First-principles data

C12H6N2O4Pb (space group Pmn21) / DFT (r2SCAN) / refractive index for polarisation parallel to the a-axis 2.256 / n (E ∥ b) 1.647 / refractive index for light polarized along the c axis 1.823